Within DFT-r2SCAN, the (101) face of FeTi₂ (I4/mmm) (film thickness 8.4 Å) is found to have a computed E_g of 0.00 eV.
InIBr (C2) was studied in DFT-HSE06, where its computed E_g equals 2.72 eV.
Within DFT-HSE06, AgSrAsO₄ (Cmcm) is found to have a computed E_g of 3.12 eV.
GaCo₄Sc₅ (P4/mmm) (uniaxially strained by +2.4% along [100]) was studied in DFT (LDA), where its computed E_g equals 0.00 eV.
Within BEEF-vdW, InZn₂La₄ (R3̄m) is found to have a computed E_g of 0.00 eV.
Within evGW0@r2SCAN, ordered Al₂CS₀.₅Se₀.₅ (I4̄) is found to have a computed E_g of 2.57 eV.
NaTe (P1̄) was studied in LDA (VWN), where its computed E_g equals 0.58 eV.
Within DFT-HSE06, V(SeO3)2 (P21/c) is found to have a computed E_g of 2.33 eV.
CoYbGeH (P4/nmm) was studied in DFT-HSE06, where its computed E_g equals 0.00 eV.
ordered Hg₀.₄Zn₀.₅Cd₀.₁S₀.₆Te₀.₄ (Cm) was studied in DFT-HSE06, where its computed E_g equals 0.00 eV.
Within GW (G0W0@r2SCAN), vanadium(IV) fluoride (P2₁/c) is found to have a computed E_g of 3.98 eV.
Bi₃Ba₇CsSe₃ (R3) was studied in r2SCAN+rVV10, where its computed E_g equals 1.24 eV.